Task: estimate the CHGNet 0.3.0 (machine-learned potential) result for beta-MoGe2 (I4/mmm).
Answer: unit-cell volume 92.86 Å³, number of formula units Z 2 and volume per atom 15.48 Å³

Task: estimate the r²SCAN+rVV10 result for CoGa2VTe6 (cobalt gallium vanadium telluride) (Pc).
Answer: volume of the unit cell 536.4 Å³, number of formula units Z 2 and volume per atom 26.82 Å³

Q: What does rev-vdW-DF2 give for SnWS2Te2 (P-6m2)?
A: The cell volume V (6 atoms) is 142.6 Å³.

Q: What does r²SCAN+SOC give for W3Ru intermetallic (Immm)?
A: The unit cell volume is 123.5 Å³, the number of atoms in the cell is 8 and the volume per atom is 15.43 Å³.

Task: estimate the DFT-r2SCAN result for FeCo4Ni8 (I4/m).
Answer: unit-cell volume (Z = 2) 277.7 Å³

Q: What does DFT-HSE06 give for SrMgSb (I4/mmm)?
A: The conventional cell volume is 355.4 Å³, the number of atoms in the cell is 12 and the volume per atom is 29.61 Å³.

Task: estimate the vdW-DF2 result for Al4PSb3 (I-42m).
Answer: volume of the conventional unit cell 465.8 Å³ and number of atoms in the cell 16

Q: What does DFT-r2SCAN give for Ta2Rh intermetallic (I4/mcm)?
A: The cell volume V is 203.7 Å³ and the number of formula units Z is 4.

Task: estimate the DFT-r2SCAN result for Mn8Be6Si6O24SeS (P23) (remark: not the ground state).
Answer: volume of the unit cell 572.4 Å³ and number of atoms in the cell 46

Q: What does DFT-r2SCAN give for Hf3Zn intermetallic (Pm-3m)?
A: The volume of the conventional unit cell (4 atoms) is 78.98 Å³.

Q: What does DFT-PBEsol give for Pb2NiF6 (lead nickel fluoride) (P-3m1)?
A: The unit cell volume is 116.8 Å³ and the number of atoms in the cell is 9.

Q: What does r²SCAN+rVV10 give for YMoSe3 (yttrium molybdenum selenide) (C2/m)?
A: The unit-cell volume (Z = 4) is 471.2 Å³ and the volume per atom is 23.56 Å³.